Calculated properties

Formula; Space group; Theory; Remark; Result
Ba8ZnGe2; C2/m, No. 12; r2SCAN; -; elastic tensor component C46 -1.4 GPa
Ta5Rh; P4/mmm, No. 123; r2SCAN; -; "elastic tensor component C11 286 GPa; elastic tensor component C12 215 GPa; elastic tensor component C13 172 GPa; elastic tensor component C33 300 GPa; elastic tensor component C44 78.8 GPa; elastic tensor component C66 80.1 GPa"
LaAg5Se4; Immm, No. 71; r2SCAN; elastically unstable; "elastic tensor component C11 91.4 GPa; elastic tensor component C12 54.0 GPa; elastic tensor component C13 37.5 GPa; elastic tensor component C22 89.7 GPa; elastic tensor component C23 39.7 GPa; elastic tensor component C33 74.9 GPa"
LiY3Si2O8F2; C2/c, No. 15; r2SCAN; -; elastic tensor component C46 -5.3 GPa
GaAlS3; Cc, No. 9; r2SCAN; -; "elastic tensor component C11 57.9 GPa; elastic tensor component C12 18.6 GPa; elastic tensor component C13 17.5 GPa; elastic tensor component C22 61.1 GPa; elastic tensor component C23 23.0 GPa; elastic tensor component C33 109 GPa"
Cu4In; I4/m, No. 87; r2SCAN; -; "elastic tensor component C11 164 GPa; elastic tensor component C12 100 GPa; elastic tensor component C13 132 GPa; elastic tensor component C33 137 GPa; elastic tensor component C44 70.4 GPa; elastic tensor component C66 32.3 GPa"
BaPt2As; I-42d, No. 122; r2SCAN+rVV10; -; "elastic tensor component C11 106 GPa; elastic tensor component C12 44.4 GPa; elastic tensor component C13 65.3 GPa; elastic tensor component C33 219 GPa; elastic tensor component C44 8.6 GPa; elastic tensor component C66 11.0 GPa"
TaNb2W2; Cmcm; r2SCAN; -; "elastic tensor component C11 336 GPa; elastic tensor component C12 184 GPa; elastic tensor component C13 172 GPa; elastic tensor component C22 307 GPa; elastic tensor component C23 209 GPa; elastic tensor component C33 298 GPa"
Ca3SbTe; Cmce, No. 64; r2SCAN+rVV10; -; "elastic tensor component C11 49.9 GPa; elastic tensor component C12 20.8 GPa; elastic tensor component C13 28.0 GPa; elastic tensor component C22 85.7 GPa; elastic tensor component C23 18.8 GPa; elastic tensor component C33 79.2 GPa"
Ba8ZnIn2; C2/m, No. 12; r2SCAN; -; "elastic tensor component C44 11.6 GPa; elastic tensor component C55 6.6 GPa; elastic tensor component C66 12.3 GPa; elastic tensor component C15 -2.1 GPa; elastic tensor component C25 0.9 GPa; elastic tensor component C35 -1.2 GPa"
SbOCl; P21/c; r2SCAN; -; elastic tensor component C46 1.5 GPa
C8H20Br4N2Pb; P2_1/c, No. 14; r2SCAN+rVV10; -; "elastic tensor component C11 21.0 GPa; elastic tensor component C12 10.0 GPa; elastic tensor component C13 9.9 GPa; elastic tensor component C22 22.7 GPa; elastic tensor component C23 12.4 GPa; elastic tensor component C33 25.5 GPa"
Ba3Ge6O9N4; P3, No. 143; r2SCAN; -; elastic tensor component C15 -13.8 GPa
Rb2BaO2; P21/c; r2SCAN+rVV10; -; "elastic tensor component C11 50.7 GPa; elastic tensor component C12 16.8 GPa; elastic tensor component C13 19.3 GPa; elastic tensor component C22 35.8 GPa; elastic tensor component C23 13.2 GPa; elastic tensor component C33 48.3 GPa"
BaAlSi5O2N7; P1, No. 1; r2SCAN; -; "elastic tensor component C45 0.5 GPa; elastic tensor component C46 -1.9 GPa; elastic tensor component C56 -30.5 GPa"
La6SiN4; Cmcm, No. 63; r2SCAN; -; "elastic tensor component C11 139 GPa; elastic tensor component C12 61.9 GPa; elastic tensor component C13 64.6 GPa; elastic tensor component C22 142 GPa; elastic tensor component C23 57.6 GPa; elastic tensor component C33 135 GPa"
CuCoTiS4; Imma, No. 74; r2SCAN; -; "elastic tensor component C11 171 GPa; elastic tensor component C12 65.9 GPa; elastic tensor component C13 75.0 GPa; elastic tensor component C22 188 GPa; elastic tensor component C23 86.0 GPa; elastic tensor component C33 160 GPa"
Sc2CrMn3; C2, No. 5; r2SCAN; -; "elastic tensor component C44 44.1 GPa; elastic tensor component C55 46.5 GPa; elastic tensor component C66 51.6 GPa; elastic tensor component C15 -0.1 GPa; elastic tensor component C25 -1.9 GPa; elastic tensor component C35 9.1 GPa"
SrAu(SeO3)2; C2/c, No. 15; r2SCAN; -; "elastic tensor component C11 44.3 GPa; elastic tensor component C12 29.4 GPa; elastic tensor component C13 30.8 GPa; elastic tensor component C22 104 GPa; elastic tensor component C23 59.7 GPa; elastic tensor component C33 86.8 GPa"
C12H20N12Na2NiO18; P-1, No. 2; r2SCAN+rVV10; -; "elastic tensor component C44 30.9 GPa; elastic tensor component C55 18.1 GPa; elastic tensor component C66 9.9 GPa; elastic tensor component C14 0.4 GPa; elastic tensor component C15 0.4 GPa; elastic tensor component C16 1.7 GPa"
Sc3GaO6; Cmc2_1, No. 36; r2SCAN; -; "elastic tensor component C44 64.7 GPa; elastic tensor component C55 62.4 GPa; elastic tensor component C66 32.6 GPa"
MnIn2Se2S2; C2, No. 5; r2SCAN+rVV10; -; "elastic tensor component C11 72.8 GPa; elastic tensor component C12 30.8 GPa; elastic tensor component C13 12.1 GPa; elastic tensor component C22 49.4 GPa; elastic tensor component C23 27.4 GPa; elastic tensor component C33 54.9 GPa"
spinel MgIn2O4; Fd-3m, No. 227; r2SCAN; -; "elastic tensor component C11 214 GPa; elastic tensor component C12 115 GPa; elastic tensor component C44 78.1 GPa"
Ba3Ca2Ge2N6; C2/c; r2SCAN; -; elastic tensor component C46 -4.4 GPa
MgNi7P2; I4/mmm; r2SCAN; -; "elastic tensor component C11 272 GPa; elastic tensor component C12 141 GPa; elastic tensor component C13 127 GPa; elastic tensor component C33 272 GPa; elastic tensor component C44 84.4 GPa; elastic tensor component C66 92.4 GPa"
Y4Pd2Cu; R-3m, No. 166; r2SCAN; -; "elastic tensor component C11 103 GPa; elastic tensor component C12 60.0 GPa; elastic tensor component C13 59.0 GPa; elastic tensor component C33 94.7 GPa; elastic tensor component C44 35.0 GPa; elastic tensor component C14 9.3 GPa"
MnSi; P21/c; r2SCAN; -; "elastic tensor component C11 325 GPa; elastic tensor component C12 102 GPa; elastic tensor component C13 150 GPa; elastic tensor component C22 378 GPa; elastic tensor component C23 96.4 GPa; elastic tensor component C33 263 GPa"
Cr2NbV3(PO4)6; P1, No. 1; r2SCAN+U; -; "elastic tensor component C45 -0.2 GPa; elastic tensor component C46 -5.0 GPa; elastic tensor component C56 2.1 GPa"
Fe6OF11; Cm, No. 8; r2SCAN+U; -; elastic tensor component C46 11.8 GPa
SrMg2Zn6; Immm, No. 71; r2SCAN; -; "elastic tensor component C44 28.6 GPa; elastic tensor component C55 30.6 GPa; elastic tensor component C66 35.7 GPa"
Sr2GdMoO6; P21/c; r2SCAN+U; -; "elastic tensor component C44 61.4 GPa; elastic tensor component C55 54.6 GPa; elastic tensor component C66 75.1 GPa; elastic tensor component C15 4.6 GPa; elastic tensor component C25 6.7 GPa; elastic tensor component C35 -10.8 GPa"
Bi4Te3S3; R3m; r2SCAN+rVV10 and r2SCAN; -; "elastic tensor component C11 84.0 GPa; elastic tensor component C12 22.8 GPa; elastic tensor component C13 18.7 GPa; elastic tensor component C33 34.0 GPa; elastic tensor component C44 15.9 GPa; elastic tensor component C14 8.2 GPa"